DFT results

When Pd₁₂Ga₃Sn (P4/mmm) is calculated with r²SCAN, the formation energy relative to the convex hull is 51 meV atom⁻¹, the atomisation energy per atom is 4.27 eV atom⁻¹, the DOS at EF is 0.73 per eV per atom, the bare electronic specific heat coefficient γ is 27.5 mJ/(mol K²), the ρ is 11.1 g/cc and the ΔEf with SOC is -0.452 eV atom⁻¹.
We ran r²SCAN on Rh₂PdInB (P4/mmm) and found that its formation energy relative to the convex hull is 29 meV atom⁻¹, its atomisation energy per atom is 5.16 eV atom⁻¹, its DOS at EF is 0.10 per eV per atom, its bare electronic specific heat coefficient γ is 1.15 mJ/(mol K²) and its ρ is 10.3 g/cc.
When Sr₂Ga₂Sn₃ (C2/m) is calculated with r²SCAN, the formation energy relative to the convex hull is 56 meV atom⁻¹, the atomisation energy per atom is 3.23 eV atom⁻¹, the DOS at EF is 0.31 per eV per atom, the bare electronic specific heat coefficient γ is 5.11 mJ/(mol K²), the ρ is 5.84 g/cc and the ΔEf with SOC is -0.504 eV atom⁻¹.
We ran r²SCAN on Ba₂Pd₄AuGa₃ (P4̄m2) and found that its formation energy relative to the convex hull is 112 meV atom⁻¹, its atomisation energy per atom is 3.91 eV atom⁻¹, its DOS at EF is 0.45 per eV per atom, its bare electronic specific heat coefficient γ is 10.5 mJ/(mol K²), its ρ is 8.53 g/cc and its ΔEf with SOC is -0.661 eV atom⁻¹.
When Sc₃Re₂Si₄ (C2/c) is calculated with r²SCAN, the formation energy relative to the convex hull is 0.0 meV atom⁻¹, the atomisation energy per atom is 5.85 eV atom⁻¹, the DOS at EF is 0.43 per eV per atom, the bare electronic specific heat coefficient γ is 9.18 mJ/(mol K²), the ρ is 7.06 g/cc and the ΔEf with SOC is -0.741 eV atom⁻¹.
We ran r²SCAN on Mg₅VRh₆ (Cmmm) and found that its formation energy relative to the convex hull is 0.0 meV atom⁻¹, its atomisation energy per atom is 4.36 eV atom⁻¹, its DOS at EF is 0.47 per eV per atom, its bare electronic specific heat coefficient γ is 13.3 mJ/(mol K²) and its ρ is 7.56 g/cc.
We ran r²SCAN on Mg4Ag5Al (P4/mmm) and found that its formation energy relative to the convex hull is 18 meV atom⁻¹, its atomisation energy per atom is 2.65 eV atom⁻¹, its DOS at EF is 0.25 per eV per atom, its bare electronic specific heat coefficient γ is 6.0 mJ/(mol K²) and its ρ is 6.26 g/cc.
When MgCuSi (P4/nmm) is calculated with r²SCAN, the formation energy relative to the convex hull is 38 meV atom⁻¹, the atomisation energy per atom is 3.58 eV atom⁻¹, the DOS at EF is 0.28 per eV per atom, the bare electronic specific heat coefficient γ is 1.98 mJ/(mol K²) and the ρ is 4.10 g/cc.
We ran r²SCAN on Ag₅Sn (C2) and found that its formation energy relative to the convex hull is 15 meV atom⁻¹, its atomisation energy per atom is 2.92 eV atom⁻¹, its DOS at EF is 0.29 per eV per atom, its bare electronic specific heat coefficient γ is 4.08 mJ/(mol K²), its ρ is 9.98 g/cc and its ΔEf with SOC is 0.017 eV atom⁻¹.
We ran r²SCAN on Sr₆PtZn₂ (P2₁/c) and found that its formation energy relative to the convex hull is 44 meV atom⁻¹, its atomisation energy per atom is 2.46 eV atom⁻¹, its DOS at EF is 0.70 per eV per atom, its bare electronic specific heat coefficient γ is 14.85 mJ/(mol K²), its ρ is 3.97 g/cc and its ΔEf with SOC is -0.289 eV atom⁻¹.
We ran r²SCAN on MgPdAgGa (F-43m) and found that its formation energy relative to the convex hull is 40 meV atom⁻¹, its atomisation energy per atom is 3.29 eV atom⁻¹, its DOS at EF is 0.29 per eV per atom, its bare electronic specific heat coefficient γ is 2.76 mJ/(mol K²) and its ρ is 8.09 g/cc.
When LaPdCu2 (Cmcm) is calculated with r²SCAN, the formation energy relative to the convex hull is 58 meV atom⁻¹, the atomisation energy per atom is 4.35 eV atom⁻¹, the DOS at EF is 0.40 per eV per atom, the bare electronic specific heat coefficient γ is 3.80 mJ/(mol K²) and the ρ is 8.38 g/cc.
We ran r²SCAN on BaMgIn (P4/nmm) and found that its formation energy relative to the convex hull is 0.0 meV atom⁻¹, its atomisation energy per atom is 2.49 eV atom⁻¹, its DOS at EF is 0.64 per eV per atom, its bare electronic specific heat coefficient γ is 4.53 mJ/(mol K²) and its ρ is 4.44 g/cc.
When LaNiSi3 (Cmmm) is calculated with r²SCAN, the formation energy relative to the convex hull is 32 meV atom⁻¹, the atomisation energy per atom is 5.15 eV atom⁻¹, the DOS at EF is 0.27 per eV per atom, the bare electronic specific heat coefficient γ is 3.25 mJ/(mol K²) and the ρ is 5.24 g/cc.
When Mg₃Pt₂Ge₂ (Pbcm) is calculated with r²SCAN, the formation energy relative to the convex hull is 0.0 meV atom⁻¹, the atomisation energy per atom is 4.11 eV atom⁻¹, the DOS at EF is 0.22 per eV per atom, the bare electronic specific heat coefficient γ is 3.64 mJ/(mol K²), the ρ is 8.10 g/cc and the ΔEf with SOC is -0.630 eV atom⁻¹.
We ran r²SCAN on LaRu₂As₂ (I4/mmm) and found that its formation energy relative to the convex hull is 8 meV atom⁻¹, its atomisation energy per atom is 5.32 eV atom⁻¹, its DOS at EF is 0.47 per eV per atom, its bare electronic specific heat coefficient γ is 5.55 mJ/(mol K²) and its ρ is 8.55 g/cc.
We ran r2SCAN+rVV10 on Sr₂GaN (Pnma) and found that its formation energy relative to the convex hull is 37 meV atom⁻¹, its atomisation energy per atom is 3.61 eV atom⁻¹, its DOS at EF is 0.36 per eV per atom, its bare electronic specific heat coefficient γ is 3.40 mJ/(mol K²) and its ρ is 4.45 g/cc.
When ordered BaGa₁.₅Al₂.₅ (P4̄m2) is calculated with r²SCAN, the formation energy relative to the convex hull is 24 meV atom⁻¹, the atomisation energy per atom is 3.43 eV atom⁻¹, the DOS at EF is 0.22 per eV per atom, the bare electronic specific heat coefficient γ is 2.60 mJ/(mol K²) and the ρ is 4.47 g/cc.
We ran r²SCAN on BaPdCu₂Ga₄ (R3̄m) and found that its formation energy relative to the convex hull is 95 meV atom⁻¹, its atomisation energy per atom is 3.51 eV atom⁻¹, its DOS at EF is 0.35 per eV per atom, its bare electronic specific heat coefficient γ is 6.56 mJ/(mol K²) and its ρ is 7.12 g/cc.
We ran r2SCAN+rVV10 on PaHSI (R3m) and found that its formation energy relative to the convex hull is 13 meV atom⁻¹, its atomisation energy per atom is 4.69 eV atom⁻¹, its DOS at EF is 0.44 per eV per atom, its bare electronic specific heat coefficient γ is 4.16 mJ/(mol K²), its ρ is 6.90 g/cc and its ΔEf with SOC is -1.260 eV atom⁻¹.
We ran r²SCAN on Ca₅Cu₂Ga (I4/mcm) and found that its formation energy relative to the convex hull is 6 meV atom⁻¹, its atomisation energy per atom is 2.84 eV atom⁻¹, its DOS at EF is 0.56 per eV per atom, its bare electronic specific heat coefficient γ is 10.64 mJ/(mol K²) and its ρ is 3.01 g/cc.
When bcc Na is calculated with r²SCAN, the formation energy relative to the convex hull is 0.0 meV atom⁻¹, the atomisation energy per atom is 1.08 eV atom⁻¹, the DOS at EF is 0.45 per eV per atom, the bare electronic specific heat coefficient γ is 1.05 mJ/(mol K²) and the ρ is 1.01 g/cc. Measurements on it find a cohesive energy of 1.12 eV per atom (sublimation energy), a Sommerfeld coefficient of 1.38 mJ/(mol K²) (bcc) and a density of 970 kg/m³ (at STP).
When YMg₂Rh₂ (P4/mbm) is calculated with r²SCAN, the formation energy relative to the convex hull is 78 meV atom⁻¹, the atomisation energy per atom is 4.22 eV atom⁻¹, the DOS at EF is 0.30 per eV per atom, the bare electronic specific heat coefficient γ is 3.50 mJ/(mol K²) and the ρ is 6.35 g/cc.
We ran r²SCAN on Pd7SnSb2 (I4/mmm) and found that its formation energy relative to the convex hull is 30 meV atom⁻¹, its atomisation energy per atom is 4.15 eV atom⁻¹, its DOS at EF is 0.27 per eV per atom, its bare electronic specific heat coefficient γ is 6.4 mJ/(mol K²), its ρ is 10.25 g/cc and its ΔEf with SOC is -0.436 eV atom⁻¹.